First-principles data

tetragonal ordered Mg0.2Hg0.4Cd0.4Te in I-4m2 by HSE06 + SOC => S_a (undoped, 600 K) -460 uV/K, S_a (undoped, 900 K) -298 uV/K, thermoelectric power of the undoped crystal parallel to the c axis at 600 K -596 uV/K, thermoelectric power of the undoped crystal parallel to the c axis at 900 K -421 uV/K
hexagonal BaY3Ru in P6_3/mmc, (10-10) face, thickness t = 20.2 Å by PET-OMAD-S (machine-learned potential) => surface formation energy 0.36 J/m^2
trigonal ordered SnW0.5Mo0.5Se4 in P3m1, fixed Sn2WMoS8 cell by r2SCAN+rVV10 (remark: without LO-TO splitting) => highest Γ-point phonon frequency 348 1/cm
orthorhombic MgMnB4 in Cmmm by r2SCAN => color coordinate L* 75, CIELAB a* -4, CIELAB yellow-blue coordinate b* 4, C*_ab 6
tetragonal YPd4Cu3 in P4/mmm by r2SCAN => bulk modulus B 144 GPa
orthorhombic Zr3Mn4Ge4 in Immm by r2SCAN => shear modulus G 76 GPa, Young's modulus of elasticity 185 GPa
tetragonal Ru4ZnGa5 in P4/mmm by SG4 => DOS within ~0.2 eV of E_F 0.592 states/eV per atom
monoclinic Rb2KPuF6 in C2/m by r2SCAN+U => saturation magnetisation μ_0M_s 0.28 T